Calculated properties

Within DFT (r2SCAN), Zr<sub>2</sub>Ni<sub>3</sub>CuIn<sub>2</sub> (P3m1, #156) is found to have a colour CIELAB (L*) of 76, a colour CIELAB (a*) of -3, a colour CIELAB (b*) of 0.00 and a colour CIELAB (C*) of 3.

Within DFT (r2SCAN), YPd<sub>2</sub>In<sub>2</sub> (P2<sub>1</sub>/m, #11) is found to have a formation energy of -0.75 eV/atom.

Within DFT (r2SCAN), ErYCu<sub>2</sub>O<sub>4</sub> (P-3m1, #164) (remark: 4f levels left out) is found to have an energy above hull of 24 meV/atom and a density of 6.17 g/cm³.

KSeBr3 (P21/m) was studied in r2SCAN+rVV10, where its electron mass (along b) equals 3.2 m_e, its electron mass (at 19° from the normal to the bc plane) equals 4.0 m_e and its electron mass (at 19° from c) equals 9.1 m_e.